Simulation summary

HSE06 hybrid DFT run on α-quartz germanium oxide, indium hopping between interstitial positions, q=+3 (remark: this method missed its lab check) finished: migration energy E_m parallel to [0 0 1] = 0.42 eV
r2SCAN+rVV10 run on triclinic PuCsBr2Cl6 in P-1 finished: plutonium site moment = 3.16 Bohr magnetons